[r2SCAN] cubic Sc2O3: κ_L along the highest-κ direction at 300 K (r2SCAN, BTE) = 14.21 W/m·K
[r2SCAN+rVV10] AgCuInGaTe4 (I-4): κ_L along the highest-κ direction at 300 K (r2SCAN, BTE) = 3.67 W/m·K
[r2SCAN] ZnBeO2 (I-42d), temperature: 300: κ_L along the highest-κ direction at 300 K (r2SCAN, BTE) = 28.33 W/m·K, isotopically pure average lattice thermal conductivity at 300 K (r2SCAN, BTE) = 28.25 W/m·K, 4ph scattering rate Γ_4ph normalised by the total rate for heat-carrying modes at 300 K (BTE with r2SCAN force constants) = 4.4 %, phonon mean-free-path at a normalised accumulated thermal conductivity of 0.5 at 300 K (Peierls–Boltzmann equation, r²SCAN) = 166.9 nm, r2SCAN phonon thermal conductivity in the a direction at 300 K from Boltzmann transport theory = 28.33 W/m·K, b-axis κ_l at T = 300 K obtained by solving the BTE with the r²SCAN functional = 28.33 W/m·K
[r2SCAN] Mg2SnS4 (Pnma): κ_L along the highest-κ direction at 300 K (r2SCAN, BTE) = 3.51 W/m·K
[r2SCAN] Zn3BeSe4 (P-43m): κ_L along the highest-κ direction at 300 K (r2SCAN, BTE) = 15.97 W/m·K, lattice thermal conductivity enhancement on isotopic purification at 300 K (r2SCAN) = 8.0 %
[r2SCAN] chalcopyrite BeSnP2: κ_L along the highest-κ direction at 300 K (r2SCAN, BTE) = 36.91 W/m·K
[r2SCAN+rVV10] CuMgHg2GaTe5 (C2221), temperature: 300: κ_L along the highest-κ direction at 300 K (r2SCAN, BTE) = 0.94 W/m·K, isotopically pure average lattice thermal conductivity at 300 K (r2SCAN, BTE) = 0.78 W/m·K, Γ_4ph/Γ_total of heat-carrying phonons (r2SCAN+vdW, 300 K) = 29 %, phonon mean-free-path at a normalised accumulated thermal conductivity of 0.5 at 300 K (Peierls–Boltzmann equation, r²SCAN) = 8.9 nm, r2SCAN phonon thermal conductivity in the a direction at 300 K from Boltzmann transport theory = 0.82 W/m·K, b-axis κ_l at T = 300 K obtained by solving the BTE with the r²SCAN functional = 0.55 W/m·K
[r2SCAN+rVV10] GeSe2 (C2/c): κ_L along the highest-κ direction at 300 K (r2SCAN, BTE) = 11.65 W/m·K
[r2SCAN] LuPaO4 (P4/mmm), temperature: 300: κ_L along the highest-κ direction at 300 K (r2SCAN, BTE) = 11.11 W/m·K, isotopically pure average lattice thermal conductivity at 300 K (r2SCAN, BTE) = 10.60 W/m·K, 4ph scattering rate Γ_4ph normalised by the total rate for heat-carrying modes at 300 K (BTE with r2SCAN force constants) = 4.1 %, phonon mean-free-path at a normalised accumulated thermal conductivity of 0.5 at 300 K (Peierls–Boltzmann equation, r²SCAN) = 9.1 nm, r2SCAN phonon thermal conductivity in the a direction at 300 K from Boltzmann transport theory = 11.11 W/m·K, b-axis κ_l at T = 300 K obtained by solving the BTE with the r²SCAN functional = 11.11 W/m·K
[r2SCAN] YTa3O9 (P21/m): κ_L along the highest-κ direction at 300 K (r2SCAN, BTE) = 8.20 W/m·K
[r2SCAN+rVV10] SnGeTeS (R3m), temperature: 300: κ_L along the highest-κ direction at 300 K (r2SCAN, BTE) = 2.38 W/m·K, isotopically pure average lattice thermal conductivity at 300 K (r2SCAN, BTE) = 1.99 W/m·K, 4ph scattering rate Γ_4ph normalised by the total rate for heat-carrying modes at 300 K (BTE with r2SCAN force constants) = 8.3 %, phonon mean-free-path at a normalised accumulated thermal conductivity of 0.5 at 300 K (Peierls–Boltzmann equation, r²SCAN) = 11.4 nm, r2SCAN phonon thermal conductivity in the a direction at 300 K from Boltzmann transport theory = 2.38 W/m·K, b-axis κ_l at T = 300 K obtained by solving the BTE with the r²SCAN functional = 2.38 W/m·K
[r2SCAN] Sr3Ga4O9 (P-1): κ_L along the highest-κ direction at 300 K (r2SCAN, BTE) = 2.49 W/m·K